r2SCAN+U+rVV10 predicts that HgMnF2 [R-3m] has a magnetization M of 1.2 Bohr magnetons per atom. r2SCAN+rVV10 gives Cl6Pb2Sn [P4_2/mnm, tetragonal] a calculated direct gap Eg,dir with spin-orbit coupling included of 2.19 eV. r2SCAN+rVV10 gives Al(111)/WSe2 monolayer a work of adhesion W_adh for rigid separation of 0.363 J/m^2, an interfacial spacing of 3.42 Å, a work function Φ of the contact of 4.13 eV and a vacuum level (VL) shift due to the added sheet of 0.0216 eV. r2SCAN meta-GGA predicts that RhZn [Pm-3m, cubic] (spin-orbit: if heavy) has a r2SCAN resistivity of a square wire of width 8 nm at room temperature, including any spin-orbit correction of 15.2 uOhm cm. r2SCAN meta-GGA predicts that CdPb3Zr5 [P6_3/mcm, hexagonal] has a C_abs/V of a small sphere in water (400–700 nm) of 14 μm²/μm³ and a C_abs/V of a small sphere in water (700–1350 nm) of 5.2 μm²/μm³. r2SCAN meta-GGA gives CdNa2PuS4 [P2/m, monoclinic] a calculated band-gap energy of 0.9 eV. DFT (PBEsol) gives AlGa2InSb4 [R3m, rhombohedral] a formation energy of -0.1 eV per atom. r2SCAN meta-GGA gives SrNiAlSi2 [R-3m] a magnetization M of 0.0 Bohr magnetons per atom. r2SCAN meta-GGA gives BeS5Zn4 [I-4m2, tetragonal] an E_hull of 22 meV/atom, a cohesion energy of 3.45 eV per atom and a mass density of 3.87 g/cc. DFT (PBEsol) gives MgTe [P42/mnm] (at 4 GPa) a mass density of 5.244 g/cc, an average nearest-neighbor distance of 2.885 Å, a shortest Mg–neighbor distance in the first coordination shell of 2.885 Å, a longest Mg–X distance (X = first-shell neighbor) of 2.887 Å and a relative volume variation of -31.02 %. In experiments on MgTe (wurtzite, P63mc) at ambient pressure, the density is 3.85 g/cm³. r2SCAN+rVV10, against HSE06's band edges gives interstitial Zn in NaLi2LaBi2 [P-3m1] a donor ionisation energy (EC − ED) of 0.22 eV and a deepest defect energy level (above the VBM or below the CBM, whichever is closer) of 0.22 eV. DFT (PBEsol) predicts that Cd3Mg2Se4Te [Cm, monoclinic] has a volume per atom of 29 Å3/atom.